- GeP2Se6 (space group R3), at 600 K: r2SCAN+rVV10 lattice thermal conductivity (kL) 1.3 W/(m·K), monoisotopic lattice thermal conductivity 1.4 W/(m·K), lattice thermal conductivity κL for 100 nm grains 1.0 W/(m·K), lattice thermal diffusivity 0.83 mm²/s, isochoric heat capacity per unit volume 1.63 MJ/(m³ K), heat-capacity-weighted anharmonic phonon linewidth as a percentage of frequency 3.9
- NaCaZnScSi4O12 (space group C2, monoclinic): r²SCAN theoretical Eg (direct) 5.67 eV
- Sm2O2(CN2) (space group P-3m1, trigonal), holes: r2SCAN + spin-orbit coupling thermopower S with 1e+18 carriers/cm³ at 600 K 807 uV/K, thermopower S with 1e+19 carriers/cm³ at 600 K 609 uV/K, thermopower S with 1e+20 carriers/cm³ at 600 K 411 uV/K, thermopower S with 1e+21 carriers/cm³ at 600 K 218 uV/K
- NiFe, (110) film, ~9 Å thick ({100} of the parent cubic lattice), outermost Fe replaced by Ru: GGA-PBEsol E_vac − EF 4.98 eV
- LaYTe3 (space group Cmcm, orthorhombic), N substitutional on Te, 4c site (0, 0.91, 0.25), most favorable growth conditions for this defect: r2SCAN+rVV10 with HSE06 band edges defect formation energy E^f for a mid-gap Fermi level 1.34 eV
- beta-Si3N4 (space group P63/m), Ge on Si's site next to Hf on Si's site: HSE (remark: shallow levels aren't counted) most positive stable net charge 0 e, most negative thermodynamically stable charge state -2 e
- Au6ZnGe2 (space group C2/m, monoclinic): r²SCAN E_f 0.04 eV atom⁻¹
- In3GaN2As2 (space group Cm, monoclinic), ε_biax = -1% in the (010) plane: r²SCAN wavenumber of the lowest-lying optical phonon at the Brillouin zone centre (negative if imaginary) 47.41 cm⁻¹
- As4Se2S3 (space group C2/c): r2SCAN+rVV10 linear pressure coefficient of Eg -54.3 meV/GPa, theoretical bandgap volume deformation potential αV 1.01 eV, theoretical hydrostatic deformation potential of the lowest direct gap (dE/d ln V) 1.09 eV, inverse volume compressibility 18.6 GPa
- InCrCl4 (space group C2/c, monoclinic): r2SCAN+U+rVV10 distance between the nearest chromium and chlorine atoms 2.31 angstrom, distance between the nearest indium and chlorine atoms 3.01 angstrom
- BaCoOS (space group Cmcm): r²SCAN bulk modulus B0 68 GPa
- Ba3ErRu2O9 (space group P63/mmc): r²SCAN electric field gradient Vzz at Ru -9.48 ×10²¹ V/m², ηQ(Ru) 0.00, Ru quadrupolar coupling constant CQ (absolute value) 105 MHz, highest ν_NQR(Ru) 31.6 MHz